Within DFT (PBEsol), CdPbN2 in I-42d, no. 122 is found to have an E_f of 0.60 eV/atom.
AgCu2NbSe4 in P-42m, no. 111 was studied in DFT (r2SCAN), where its E_f equals -0.58 eV/atom.
RbCaVS4 in P21/m, no. 11 was studied in r2SCAN+rVV10, where its E_f equals -1.55 eV/atom.
Within MACE-MPA-0 (machine-learned potential), Pb6SiS8 in F-43m, no. 216 is found to have an E_f of -0.47 eV/atom.
AcCuTe2 in P21/c, no. 14 was studied in r2SCAN+rVV10, where its E_f equals -1.19 eV/atom.
Nb3W3AlSn in R3, no. 146 was studied in PET-OMAD-S (machine-learned potential), where its E_f equals -0.03 eV/atom.
iron(III) antimonate (FeSbO4) in Cmmm, no. 65 was studied in r2SCAN+U, where its E_f equals -1.69 eV/atom.
Ir3Sn7 in Im-3m, no. 229 was studied in DFT (PBEsol), where its E_f equals -0.32 eV/atom.
Within DFT (r2SCAN), Sc2Pd3 in Cmcm, no. 63 is found to have an E_f of -0.89 eV/atom.
Within DFT-LDA, HfZr2VN4 in P-6m2, no. 187 (remark: doubtful: it includes the strain energy of another functional's geometry) is found to have an E_f of -2.10 eV/atom.
ordered Ga0.2In0.8N in I-4m2, no. 119 was studied in hybrid DFT (HSE06), where its E_f equals -0.01 eV/atom.
Within DFT (r2SCAN), copper indium telluride (CuInTe2) in I-42d, no. 122 is found to have an E_f of -0.37 eV/atom. Measurements on it find a formation enthalpy of -107.1 kJ/mol.